First-principles data

| Formula | Space group | Case | Functional | Remark | Result |
|---|---|---|---|---|---|
| OsPS | P21/c, no. 14 | - | r2SCAN+rVV10 | the crystal is unstable | ΔE_rxn for S(s) loss 0.83 eV per S atom |
| Ni2VS4 | Imma, no. 74 | - | DFT (r2SCAN) | - | g(EF) 0.30 per eV per atom |
| MgBe4Te4S | P3m1, no. 156 | carriers: holes | a thermal average over PBEsol's bands (fitted to HSE06's, with spin-orbit coupling) | - | hole conductivity effective mass (HSE06 bands) 0.397 m_0 |
| Sr2MgAg4In3 | P-4m2 | - | DFT (r2SCAN) | - | Ag–In nearest-neighbor distance 2.74 Å; Mg–Ag nearest-neighbor distance 2.81 Å; Sr–In nearest-neighbor distance 3.55 Å |
| Cr3Rh4Ge | I4/mmm, no. 139 | - | DFT (r2SCAN) | - | rhodium electric field gradient (Vzz) -3.20 ×10²¹ V/m²; electric field gradient asymmetry η at the rhodium nucleus 0.88; germanium electric field gradient (Vzz) 0.35 ×10²¹ V/m²; electric field gradient asymmetry η at the germanium nucleus 0.00; magnitude of CQ(Ge) 1.66 MHz; frequency of the uppermost Ge NQR line 0.277 MHz |
| YNiSb (110)/BST50 (100) [perovskite (110)] interface | - | - | r2SCAN+rVV10 | - | separation work 1.61 J/m²; shortest film–substrate distance 1.97 Å; interface dipole potential step ΔV -0.06 eV |
| Na2HgSn | Cmcm | temperature: 300, doping: 20 | r2SCAN with spin-orbit coupling | - | transport effective mass of electrons for n = 10²⁰ cm⁻³ at room temperature 0.38 m_0; conductivity effective mass at a hole concentration of 10²⁰ cm⁻³ and 300 K 0.32 m_0 |
| C5H6AgNO3 | P21/c, no. 14 | - | r2SCAN+rVV10 shifted to the HSE06 gap | - | threshold energy for direct absorption of 1 per micrometer 4.96 eV; theoretical E_onset − Eg 0.10 eV; threshold energy for direct absorption of 10 per micrometer 5.66 eV; absorption coefficient at 589 nm from direct transitions 0.00 per μm; limiting efficiency of a 0.5-micrometre-thick solar cell based on the direct absorption spectrum 0.0 % |
| HfMnIr2Co2Ga2 | P-4m2, no. 115 | - | PET-OMat-S (machine-learned potential) | without LO-TO splitting | highest-frequency Γ mode without LO–TO splitting 246 cm-1 |
| ZnInAsSe | R3m, no. 160 | under biaxial strain of +1.5% in the (0001) plane | SevenNet-0 (machine-learned potential) | - | cell volume per atom 27 Å³ per atom |
| post-titanite CaGe2O5 | - | (201) face, terminated by O over O and CaGe2O2 | DFT (r2SCAN) | - | displacement of surface oxygen atoms away from the middle of the slab 0.00 Å |
| MnNi6Ge | P4/mmm, no. 123 | - | DFT (r2SCAN) | - | ρλ product along the least favorable axis 11.2 ×10⁻¹⁶ Ω m²; spin polarisation of the current 48 % |
| SnHfF6 | Fm-3m, no. 225 | - | PET-MAD-S 1.6 (machine-learned potential) | - | G_Hill 11.43 GPa; E_VRH 32.41 GPa; elastic modulus C11 129.1 GPa; elastic modulus C12 33.32 GPa; elastic modulus C44 1.66 GPa; ν_VRH 0.417 |
| AgCu3Al12 | Fmmm, no. 69 | point defect Li_Cu (next to 4 Ag and 8 Al), sublattice concentration 1/6 | r2SCAN+rVV10 | - | density of states within about 0.4 eV of the Fermi energy 0.277 states/eV per atom |
| tungsten/Ga2AsSb (110) | - | - | DFT (r2SCAN) | - | interfacial energy γ 1.96 J/m² |
| LaHfAu2Ga2 | P-6m2, no. 187 | - | r2SCAN+SOC | - | theoretical band-gap energy 0.0 eV |